Simulation summary

HSE06 run on AgAlGeTe4 (space group I-4) finished: calculated band gap = 1.28 eV
HSE06 run on K2AgZnBr5 (space group Cmc21) finished: calculated band gap = 3.39 eV
HSE06 run on tetragonal CuFeP (space group #129) finished: calculated band gap = 0.00 eV
HSE06 run on hexagonal ordered LiBaSb0.5P0.5 (space group #187) finished: calculated band gap = 1.33 eV
HISS+SOC run on trigonal Mo3TiSi2C6 (space group #156), -1.5% strain applied along the [0001] axis finished: calculated band gap = 0.00 eV
HSE06 run on triclinic RePb2F8 (space group #2) finished: calculated band gap = 3.97 eV
r2SCAN run on tetragonal Mn3Sr2As2O2 (space group #139) finished: calculated band gap = 0.00 eV
HSE06 run on monoclinic CuLuSe2 (space group #12) finished: calculated band gap = 2.06 eV
HSE06 run on trigonal RuLi2Br6 (space group #162) finished: calculated band gap = 1.50 eV
HSE06 run on rhombohedral BePbK2Br6 (space group #146) finished: calculated band gap = 4.65 eV
HSE06 run on rhombohedral Mg7S2Se3Te2 (space group #160), (0001) in-plane biaxial strain of -1% finished: calculated band gap = 2.16 eV
PBEsol run on Ag2In2GeO6 (space group C2/m) finished: calculated band gap = 0.53 eV
rSCAN run on Y2CuAgC (space group P4/mmm) finished: calculated band gap = 0.00 eV
HSE06 run on orthorhombic Ta2MnSrN4 (space group #63) finished: calculated band gap = 0.00 eV
r2SCAN run on tetragonal TlCuTe2 (space group #122), under +3.38% shear between [100] and [001] finished: calculated band gap = 0.00 eV [experiment: unstrained TlCuTe2 (phase not stated): band gap = 0.9 eV]
HSE06 run on triclinic VCu2KCl8 (space group #2) finished: calculated band gap = 0.76 eV